Calculated properties

CoCuAl2 in Fm-3m, cubic by r2SCAN => heat of formation -0.33 eV/atom
CoRh2InB in P4/mmm, tetragonal by r2SCAN => In 5p PDOS per atom integrated over occupied states 2.1, normalized first moment of the occupied In 5p projected density of states about E_F -3.71 eV, B 2p PDOS per atom integrated over occupied states 2.5, normalized first moment of the occupied B 2p projected density of states about E_F -4.81 eV
I-42d CdSiAs2(110) on Fmmm Cs2P3(001) by r2SCAN+rVV10 => ideal work of separation 0.28 J/m², minimum distance across the interface d_min 3.51 angstrom, interface dipole potential step ΔV 2.83 eV
Ag2ZnF8 in P21/c, monoclinic by r2SCAN => phonon cutoff frequency 628 1/cm, mean vibrational frequency 267 1/cm, Debye temperature from the first moment of the phonon density of states 513 K, maximum phonon gap width Δω_max 75 1/cm, vibrational zero-point energy 49.7 meV per atom, c_V(298 K) 0.535 J/(g K)
NH4SbF6 in C2/c, monoclinic by r2SCAN+rVV10 => absolute value of eQV_zz/h at the antimony nucleus 32.7 MHz, highest nuclear quadrupole resonance frequency of antimony 9.10 MHz
Ho2Te5O13 in P-1 by r2SCAN+rVV10 (remark: 4f moments left out) => net magnetic moment per unit area of a freestanding monolayer 0 μB per nm²
Ba2MnTeO6 in Fm-3m, cubic by r2SCAN+U and HSE06 => ε_s 16.7
BaCaVO(PO4)2 in P21/c, monoclinic, absolute temperature 600 K by r2SCAN+U => median free path of the heat carriers 5.9 nm, median v_g (heat carriers) 2.6 km s⁻¹, median lifetime of the phonons responsible for heat conduction 2.2 ps
tetragonal CsPbBr3, mobile holes (h⁺) by r2SCAN with spin–orbit coupling => maximum power factor per unit relaxation time (PF/τ) at 300 K 1.7 ×10¹⁰ W/(m K² s), maximum power factor per unit relaxation time (PF/τ) at 600 K 5.8 ×10¹⁰ W/(m K² s), maximum power factor per unit relaxation time (PF/τ) at 900 K 12 ×10¹⁰ W/(m K² s)
double perovskite Ba2ScSbO6, Ba-on-Sc antisite (Ba_Sc) by HSE06 (remark: further charges may be stable) => trap level E_t − E_v (0/-) 0.65 eV, trap depth E_c − E_t (0/-) 4.70 eV
non-crystalline Ta–O (28.6 at.% Ta and 71.4 at.% O), H interstitial (H_i), averaged over sites, E_F = E_VBM, relative to H2 molecules by r2SCAN (remark: the same calculation in HSE06 failed its lab check; a learned potential made the glass) => formation energy in charge state +1 -2.90 eV, formation energy in charge state 0 0.87 eV, formation energy in charge state -1 3.74 eV
PdAg5Au4 in P4/mmm, tetragonal by r2SCAN => Bader partial charge averaged over Pd sites -0.16 e, Bader partial charge averaged over Ag sites 0.20 e, Bader partial charge averaged over Au sites -0.21 e
La4Pt4SbP3 in Imm2, on the lattice of La4Pt4SbAs3 by HSE06 => theoretical E_gap 0.00 eV
Sr6SeS5 in C2/m, monoclinic, vacancy on the Sr sublattice (V_Sr), 8j, frac. coords. 0.25 0.33 0.75 by HSE06 => trap level E_t − E_v (2+/2-) 0.84 eV, trap depth E_c − E_t (2+/2-) 2.51 eV
Fe3Al2Si4 in Cmcm, orthorhombic, CB electrons by r2SCAN with spin–orbit coupling (remark: The undoped crystal's own electrons and holes change the coefficient by 10 μV/K or more up to 10²¹ per cm³ at 300 K, up to 10²¹ at 600 K and up to 10²¹ at 900 K, and the second set's often at heavier doping and lower temperature too. Those values, of which some even have their sign reversed, hang on the overlap, and on giving electrons and holes the same relaxation time) => maximum power factor per unit relaxation time (PF/τ) at 300 K 0.0029 ×10¹⁰ W/(m K² s)
P-3m1 MgBe2N2(10-11) on R-3c AlF3(10-14) by r2SCAN+rVV10 with HSE06 band edges => ΔE_v (film relative to the substrate) 5.69 eV, ΔE_c (film relative to the substrate) 0.369 eV
Ba4ZrRu3O12 in R-3m by r2SCAN => average vibrational frequency of the barium atoms 92 1/cm, average vibrational frequency of the zirconium atoms 225 1/cm, average vibrational frequency of the ruthenium atoms 263 1/cm, average vibrational frequency of the oxygen atoms 388 1/cm
In2TaBr6 in P-1, triclinic by r2SCAN+rVV10 => magnetic moment per atom 0.00 μB/atom
Sc2Ni4Zn5 in Fmmm, orthorhombic by r2SCAN => interband ε_2 at 0.5 eV 80, interband ε_2 at 0.75 eV 43, interband ε_2 at 1 eV 31, interband ε_2 at 1.25 eV 25, interband ε_2 at 1.5 eV 20, interband ε_2 at 2 eV 17
fluorite CaF2 by r2SCAN => average vibrational frequency of the calcium atoms 230 1/cm, average vibrational frequency of the fluorine atoms 273 1/cm
CoRhIrS4 in Imma, double counting: following, bands: r2scan, kelvin: 600, wavelength: 633 by r2SCAN+DMFT at 600 K with no U on the anions, paramagnetic, at long wavelengths => long-wavelength refractive index from DMFT 4.24
Ba2Pr3As4Br in R-3m, temperature: 300 by r2SCAN+rVV10 => four-phonon contribution to the total scattering rate of heat-carrying phonons at 300 K (BTE, r2SCAN) 16.5 %, phonon MFP at 50% of cumulative κ_L at 300 K from the Boltzmann transport equation with r2SCAN 21.6 nm
monoclinic HfO2, pair made of a Si dopant on a Hf site and an O interstitial (Si_Hf–O_i) by HSE06 (remark: shallow levels aren't counted) => q_max (most positive stable charge) 2 e
Cs4BeSb2 in R-3m, rhombohedral by r2SCAN+rVV10 shifted to the HSE06 gap => theoretical excess of the optical onset over the energy gap 0.38 eV, photon energy hν at the 10 per micron onset of direct absorption 2.34 eV, coefficient of direct absorption for 589 nm light 0.84 per μm, ideal solar cell efficiency η (thickness L = 0.5 μm, direct absorption) 16.4 %